r²SCAN run on Pu3CuNa4S8 (space group R-3m) finished: worst-axis resistivity scaling figure of merit ρ_0 × λ = 197 ×10⁻¹⁶ Ω m², spin polarisation of the current = 100 %
r2SCAN+rVV10 run on AlInCu2Te4 (space group I-4) finished: rms thermal displacement of Cu atoms parallel to c at 298 K = 0.128 Å, rms displacement of Cu perpendicular to c at 298 K = 0.132 Å, rms thermal displacement of In atoms parallel to c at 298 K = 0.116 Å, rms displacement of In perpendicular to c at 298 K = 0.116 Å, rms thermal displacement of Al atoms parallel to c at 298 K = 0.109 Å, rms displacement of Al perpendicular to c at 298 K = 0.110 Å
r2SCAN with HSE06 band edges run on fergusonite yttrium niobate (space group C2/c), point defect F_O, on the 8f position with (x, y, z) = (0.16, 0.29, 0.66) (remark: further charges may be stable) finished: luminescence band width at 300 K for capture of a hole by the defect with charge 0 = 0.66 eV
r2SCAN+rVV10 run on CoK2S2 (space group Ibam) finished: bulk modulus = 32 GPa
r2SCAN + spin-orbit coupling run on M'-YTaO4 (space group P2/c), holes finished: Seebeck coefficient α for a doping density of 1e+18/cm³ at 300 K = 609 uV/K, Seebeck coefficient α for a doping density of 1e+19/cm³ at 300 K = 412 uV/K, Seebeck coefficient α for a doping density of 1e+20/cm³ at 300 K = 224 uV/K, Seebeck coefficient α for a doping density of 1e+21/cm³ at 300 K = 87 uV/K
r2SCAN+U run on MnRaF6 (space group R-3m) finished: depth of the opposite-spin VBM below the overall VBM = 0.10 eV, fully spin-polarised energy range at the bottom of the conduction band = 0.70 eV
r2SCAN+rVV10 shifted to the HSE06 gap run on PtFr2P2 (space group Cmcm) finished: refractive index for 589 nm light polarised parallel to the a-axis = 2.91, index of refraction along b at a wavelength of 589 nm = 3.47, index of refraction along c at a wavelength of 589 nm = 4.05
PET-OMat-S (machine-learned potential) run on TaMgGe (space group P4/nmm) finished: volume per atom = 18.9 Å³ per atom
r2SCAN+rVV10 run on La10Se19 (space group P42/n) finished: average La Bader charge = 1.83 e, average Se Bader charge = -0.96 e
r2SCAN+D3(BJ) run on HfNa2Cs2Te4 (space group C222) finished: ⟨ε_∞⟩ = 3.956, directionally averaged long-wavelength refractive index = 1.989
r2SCAN+rVV10 run on SrLa2AlN (space group P4/mmm) finished: electric field gradient (EFG) V_zz at strontium nuclei = -11.8 ×10²¹ V/m², Sr-site field-gradient asymmetry parameter = 0.00, Sr quadrupolar coupling magnitude = 86.9 MHz, Sr NQR frequency ν_NQR (highest line) = 14.5 MHz, electric field gradient (EFG) V_zz at lanthanum nuclei = -28.3 ×10²¹ V/m², La-site field-gradient asymmetry parameter = 0.11
r²SCAN run on Al4FeMn (space group P4/mmm) finished: stiffness coefficient c11 = 175 GPa, stiffness coefficient c12 = 83.0 GPa, stiffness coefficient c13 = 87.7 GPa, stiffness coefficient c33 = 175 GPa, stiffness coefficient c44 = 160 GPa, stiffness coefficient c66 = 116 GPa
TM run on UCaLiF8 (space group I-4) finished: maximum spin magnetic moment on a single atom = 1.010 Bohr magnetons
PBEsol+U run on Mo2Y2O7 (space group I41/a) finished: total (electronic + ionic) dielectric constant = 29.4
r2SCAN with HSE06 band edges run on AlP (001) contacted by Ho (remark: this method failed a lab check: a barrier's change between two contacts on one III–V crystal; this method failed a lab check: a barrier's change between two nitrides or other such compounds on Si or Ge; 4f levels left out) finished: n-type Schottky barrier height = 0.272 eV, p-type Schottky barrier height = 1.99 eV
r2SCAN+rVV10 run on Zr2RuSi2 (space group Immm) finished: D(E) averaged from about 0.2 eV below to about 0.2 eV above E_F = 0.514 states/eV per atom